Simulation summary

Calculations on In3Y5 (No. 193) with r²SCAN yield a unit cell volume of 470.9 Å³ and a number of atoms in the cell of 16.
With r²SCAN, we obtain for AuH3Sr (No. 160) a conventional cell volume (hexagonal axes, 15 atoms) of 215.6 Å³.
Calculations on Al2CoFe (No. 123) with r²SCAN yield a cell volume of 46.96 Å³ and a number of formula units Z of 1.
Calculations on NaRbSe3Ti (No. 15) with r²SCAN+rVV10 yield a unit cell volume of 676.6 Å³ and a number of formula units Z of 4.
With GGA-PBEsol, we obtain for Ge2O6TiZr (No. 25) a volume of the conventional unit cell of 130.7 Å³ and a number of formula units Z of 1.
Calculations on F2HNa (No. 166) with RPBE yield a volume of the unit cell (hexagonal axes) of 160.6 Å³ and a number of formula units Z of 3.
Calculations on La2Sb4Sr3 (No. 7) with HSE yield a unit-cell volume of 633.2 Å³ and a number of formula units Z of 2.
Calculations on OsSb2 (No. 58) with vdW-DF3-opt2 yield a conventional cell volume of 130.6 Å³, a number of formula units Z of 2 and a volume per atom of 21.76 Å³.
With r²SCAN+U+rVV10, we obtain for Cl6CrFr2K (No. 225) a volume of the unit cell of 1201 Å³, a number of atoms in the cell of 40 and a volume per atom of 30.03 Å³.
With rVV10, we obtain for delafossite LaCuO2 (R-3m) a unit cell volume (hexagonal axes, Z = 3) of 222.8 Å³.
Calculations on AlAs4Ga3 (No. 25) with GGA-PBE yield a volume of the conventional unit cell of 191.1 Å³ and a number of formula units Z of 1.
With PET-MAD-S 1.6 (machine-learned potential), we obtain for MnP-type NiSi a cell volume (8 atoms) of 95.49 Å³ and a volume per atom of 11.94 Å³.
Calculations on AsF4O4P3 (No. 1) with r²SCAN+D3(BJ) (remark: doubtful: it relaxed to a cell whose proportions differ from the given one's by over 8%) yield a unit cell volume (12 atoms) of 191.1 Å³.
Calculations on Si2TiW (No. 44) with r²SCAN+D3(BJ)-ATM+SOC yield a volume of the conventional unit cell (Z = 2) of 115.7 Å³.
With AM05, we obtain for Na2O4S (No. 63) a unit cell volume of 356.2 Å³ and a number of formula units Z of 4.
Calculations on B4Rh8Zn5 (No. 65) with r²SCAN yield a cell volume (34 atoms) of 405.6 Å³.